Simulation summary

Formula, Symmetry, Case, Theory, Remark, Result, expt.
As2O7Zn2, C2/c, "As_Zn defect, 8f site at (0.02, 0.19, 0.04), most favorable growth conditions for the defect", r2SCAN with HSE06 band edges, further charges may be stable, formation energy at the VBM for charge state +1 -1.31 eV, -
Sc2Se3, Fddd, self-trapped electron, r2SCAN, no self-trapped carrier was found, self-trapping energy 0.00 eV, -
Cu3SSe3V, R3m, -, PBEsol, -, V/N 20.3 Å³ per atom, -
orthorhombic O3SnSr, Pnma, self-trapped hole, r2SCAN, -, self-trapping energy 0.37 eV; E_t − E_v 1.33 eV; strain energy of the distorted lattice 0.96 eV; activation energy for hopping 0.14 eV, -
Au6Ba2CuSn, C2/m, -, r2SCAN, -, Ba 5d partial density of states at the Fermi level per eV per Ba atom 0.44; Cu 3d partial density of states at the Fermi level per eV per Cu atom 0.12; Au 5d partial density of states at the Fermi level per eV per Au atom 0.065; Sn 5s partial density of states at the Fermi level per eV per Sn atom 0.066; Sn 5p partial density of states at the Fermi level per eV per Sn atom 0.46, -
SrSi–H-terminated diamond(110) interface, -, -, r2SCAN, -, specific interface energy γ_i -0.18 J m⁻², -
Ag5ClF4, I4/m, -, r2SCAN, -, m* of holes parallel to the (001) plane 1.9 m0; m_h* along c 2.2 m0, -
LaPtSiN, P4/nmm, -, r2SCAN-L, -, V/N 16.9 Å³ per atom, -
zincospiroffite (O8Te3Zn2), -, holes, r2SCAN+SOC, "The holes are so heavy that they may hop rather than move in bands, which the calculation assumes", maximum power factor divided by relaxation time at room temperature 14 ×10¹⁰ W/(m K² s); maximum power factor divided by relaxation time at 600 K 17 ×10¹⁰ W/(m K² s); maximum power factor divided by relaxation time at 900 K 18 ×10¹⁰ W/(m K² s), -
FeOCl, Pmmn, at 600 K, r2SCAN+U+rVV10, -, lattice thermal conductivity (k_L) 4.4 W m⁻¹ K⁻¹; κ_L (isotopically pure) 4.4 W m⁻¹ K⁻¹; phonon thermal conductivity κ_ph in grains of size 100 nm 3.1 W m⁻¹ K⁻¹; phonon thermal diffusivity 1.8 mm²/s; constant-volume heat capacity 2.40 MJ/(m³ K); heat-capacity-weighted anharmonic linewidth (% of frequency) 5.5, -
half-Heusler BiPdY(111) slab, -, "top layer Y, then Pd, from the bulk band edges", HSE06, -, surface electron affinity χ 2.81 eV, -
Nb5W4, I4/mmm, -, r2SCAN, -, reflectance at 450 nm 55 %; reflectance at 550 nm 57 %; reflectance at 633 nm 59 %; reflectance at 650 nm 59 %, -
Ca3IrSr, C2/m, -, r2SCAN, -, imaginary part of the interband dielectric function at 3 eV 5.7; imaginary part of the interband dielectric function at 5 eV 3.3, -
AuIn2La5, Pbam, -, r2SCAN, -, indium electric field gradient (V_zz) 5.40 ×10²¹ V/m²; In-site field-gradient asymmetry parameter 0.28; magnitude of the In quadrupole coupling constant 101 MHz; highest ν_NQR(In) 16.7 MHz, -
BiBr6CsTl2, R3, -, r2SCAN+rVV10, -, average Bader charge of Cs 0.86 e; average Bader charge of Tl 0.69 e; average Bader charge of Bi 1.54 e; average Bader charge of Br -0.63 e, -
C2PtW3, P-6m2, -, r2SCAN, -, V/N 12.1 Å³ per atom, -
AsGa4Sb3, I-42m, -, r2SCAN, -, temperature coefficient of the band gap at room temperature -0.33 meV/K; zero-point renormalization of the band gap -45 meV; band-gap renormalisation ΔE_g at room temperature -112 meV; band gap shift ΔE_g at room temperature relative to 0 K -67 meV; mean optical dielectric constant 14.50, "GaAs0.25Sb0.75 (alloy): electronic permittivity = 12.1 (film, 77 K, spectral thermal emittance)"
AlB2-type B2Ti, P6/mmm, -, "PET-OMat (a learned potential that was trained on PBE), at its own relaxed structure and not DFT's", -, formation energy -1.04 eV/atom, "formation enthalpy = -77.4 kcal/mol (298 K, oxygen bomb calorimetry)"
FNO2(20-1) slab, Cc, -, r2SCAN+rVV10, -, E_surf 0.18 J m⁻², -
BCuHg2Se4, I-4, -, r2SCAN, -, DOS at the Fermi level (SOC included) 0.001 per eV per atom, -
O3SnTa, C2, "F_O defect, 4c position, (x, y, z) = (0.15, 0.63, 0.34), growth chemical potentials minimizing the defect's E_form", r2SCAN with HSE06 band edges, "further charges may be stable; Its formation energy is below zero at every Fermi level, so either the crystal takes up this defect in bulk, or a competing phase that would limit it isn't listed", formation energy at the VBM for charge state +1 -0.63 eV; formation energy at the VBM for charge state 0 -0.57 eV, -
Cl6InMgY, P-31c, -, r2SCAN+SOC, -, spin splitting ΔE_VB 0.00 meV; coefficient α of the SOC-induced valence-band spin splitting 0.00 eV Å; spin-splitting energy ΔE (CB) 0.00 meV; conduction-band spin-splitting coefficient α 0.00 eV Å, -
LiAg3O2, Ibam, -, "r2SCAN, quasi-harmonic to first order", -, r2SCAN-calculated average linear thermal expansivity at room temperature 14.1 10⁻⁶/K; average linear thermal expansion coefficient from 300 to 1000 K calculated with r2SCAN 15.8 10⁻⁶/K; thermodynamic Gruneisen parameter γ_th at room temperature from the r2SCAN meta-GGA 1.26; isochoric temperature derivative of pressure at room temperature from r2SCAN 3.21 MPa/K, -
MgNi3O7, R-3, -, r2SCAN, -, G 35 GPa; tensile modulus 95 GPa, -
TiNb2S4, C2/m, -, r2SCAN, -, fractional change in magnetic moment per fractional change in volume 0.65; B 105 GPa, -
MgMoO6Sr2, I4/m, holes, r2SCAN+SOC, -, thermopower at 600 K for a doping level of 1e+18 cm⁻³ 812 uV/K; thermopower at 600 K for a doping level of 1e+19 cm⁻³ 613 uV/K; thermopower at 600 K for a doping level of 1e+20 cm⁻³ 415 uV/K; thermopower at 600 K for a doping level of 1e+21 cm⁻³ 219 uV/K, -
alpha-Ni2O4Si, -, -, "r2SCAN+DMFT at 600 K with no U on the anions, paramagnetic, at long wavelengths", -, static electronic refractive index (DFT+DMFT) 1.77, "refractive index = 1.976 (orthorhombic, at 589 nm, least principal value)"
Hf3Se, Cmcm, -, PET-OMat-S (machine-learned potential), -, "arithmetic mean of the Voigt and Reuss shear moduli 41.99 GPa; aggregate Young's modulus Y (VRH) 112.7 GPa; VRH Poisson's ratio 0.342; longitudinal wave velocity of the polycrystalline aggregate 3.727 km/s; speed of sound (shear waves, polycrystal) 1.825 km/s; Debye temperature derived from elastic moduli 223.9 K", -
Cl8H2KRe, P-1, -, HSE06, -, computed E_g 1.25 eV, -
InSr6Zn, I4/mmm, -, r2SCAN, -, G 12.3 GPa; tensile modulus 30.0 GPa; Poisson ratio (ν) 0.22; mass per unit volume 3.36 g cm⁻³; B 17.6 GPa; universal anisotropic index 0.25, -
NiPd2Zn4, I4/mmm, -, r2SCAN, -, ε′(633 nm) -12; ε_2 at 633 nm 14, -
F6FeSn, C2/m, -, HSE06, -, computed min. direct gap 2.53 eV; computed E_gap with SO coupling 2.47 eV, -